compound	space group	case	method	Huang-Rhys factor of the defect	room-temperature linewidth of the acceptor emission band [eV]
orthorhombic scandium(III) sulfide (Sc2S3)	No. 70	P_S	the study of a defect (r²SCAN, along one configuration coordinate)	13.6	0.39